## PaKAs2 (R-3m, no. 166)
r2SCAN+rVV10 results
volume of the unit cell (hexagonal axes): 353.3 Å³
number of formula units Z: 3
volume per atom: 29.44 Å³

## Yb4Ra3O9 (R32, no. 155)
r²SCAN results
cell volume (hexagonal axes, Z = 3): 805.0 Å³

## ZnRuBaP (P4/nmm, no. 129)
r²SCAN results
volume of the conventional unit cell: 191.4 Å³
number of atoms in the cell: 8

## SnGa2MgN4 (Pmm2, no. 25)
GGA-PBEsol results
volume of the unit cell (8 atoms): 101.2 Å³

## Pt17Gd2 (R-3m, no. 166)
GGA-PBE results
unit cell volume (hexagonal axes): 999.2 Å³
number of atoms in the cell: 57
volume per atom: 17.53 Å³

## In2GaAlAs4 (Pmm2)
PET-OMat-S (machine-learned potential) results
cell volume (8 atoms): 212.2 Å³
volume per atom: 26.52 Å³

## hafnium monosulfide (P4/nmm, no. 129)
r²SCAN results
volume of the unit cell (Z = 2): 70.16 Å³

## Ca4Li2O5 (P-3m1, no. 164)
r²SCAN results
unit-cell volume: 135.0 Å³
number of atoms in the cell: 11

## trinickel boride (Pnma, no. 62)
revPBE+D3 results
unit cell volume (Z = 4): 144.6 Å³
volume per atom: 9.040 Å³

## Mn4RbAsS3 (Amm2, no. 38)
r2SCAN+rVV10 results
cell volume: 457.6 Å³
number of atoms in the cell: 18

## Mg2BaF6 (P-3m1, no. 164)
PET-MAD-S 1.6+D3(BJ) (machine-learned potential) results
unit cell volume (Z = 2): 236.0 Å³

## Al3InO6 (R-3, no. 148)
DFT-LDA results
unit-cell volume (hexagonal axes): 295.5 Å³
number of formula units Z: 3
volume per atom: 9.850 Å³

## Hf2Ge2SeS (P4mm, no. 99)
DFT-LDA results
unit cell volume (6 atoms): 103.3 Å³

## HgCs2O2 (I4/mmm, no. 139)
r²SCAN results
cell volume V: 284.0 Å³
number of formula units Z: 2
volume per atom: 28.40 Å³

## C12H11Cl3CoN6 (P-1)
r2SCAN+D3(BJ) results
unit cell volume: 769.5 Å³
number of atoms in the cell: 66

## LaMg2Al9 (R-3m)
r²SCAN results
unit cell volume (hexagonal axes, Z = 3): 690.5 Å³
volume per atom: 19.18 Å³

## ZrRh2Si (Pnma, no. 62)
r²SCAN results
volume of the conventional unit cell (16 atoms): 245.8 Å³

## PdAgGa2 (F-43m)
r²SCAN results
cell volume V: 258.2 Å³
number of formula units Z: 4

## BiAu2Ni3 (P-6m2, no. 187)
HISS results
volume of the unit cell (6 atoms): 98.85 Å³

## wurtzite indium mononitride
GFN1-xTB (tight binding) results
cell volume: 69.66 Å³
number of formula units Z: 2

## CoSnO2 (P63/mmc)
HSE results
conventional cell volume: 97.15 Å³
number of atoms in the cell: 8

## Rh2NbMg (Fm-3m, no. 225)
r²SCAN results
volume of the conventional unit cell (16 atoms): 245.0 Å³

## ZrCs2Cl4Br2 (C2/m, no. 12)
HSE results
unit cell volume: 630.9 Å³
number of formula units Z: 2

## A15 GaCr3
revPBE results
unit-cell volume: 98.40 Å³
number of atoms in the cell: 8
volume per atom: 12.30 Å³

## Hf3PbC (Cmcm)
HSE results
conventional cell volume: 375.9 Å³
number of formula units Z: 4

## Ni4V4NbP4 (I4/m, no. 87)
GGA-PBE results
volume of the unit cell: 319.8 Å³
number of formula units Z: 2
volume per atom: 12.30 Å³

## NbI3Br (Cmc21)
r2SCAN+D4 results
unit cell volume (40 atoms): 1428 Å³

## InNi2Zr (P63/mmc, no. 194)
SCAN results
unit-cell volume: 125.6 Å³
number of atoms in the cell: 8

## Au2Zn2O3 (P-1, no. 2)
r²SCAN results
unit cell volume: 193.3 Å³
number of formula units Z: 2
volume per atom: 13.81 Å³

## Th6Cs7ICl30 (R-3, no. 148)
r2SCAN+rVV10 results
cell volume V (hexagonal axes): 3918 Å³
number of formula units Z: 3

## CsSmSe2 (R-3m, no. 166)
PBEsol+U results
cell volume (hexagonal axes, 12 atoms): 409.0 Å³
volume per atom: 34.08 Å³

## MoHf4 (R-3m, no. 166)
GGA-PBEsol results
cell volume V (hexagonal axes): 299.6 Å³
number of atoms in the cell: 15